As measured, KAgO (tetragonal, I-4) has a density of 4.04 g/cm³ (X-ray density).
Q: What does r2SCAN+rVV10 give for KAgO in No. 72?
A: The calculated density is 4.64 g/cm3, the decomposition energy (negative if stable) is 49 meV per atom and the E$_{coh}$ is 3.15 eV per atom.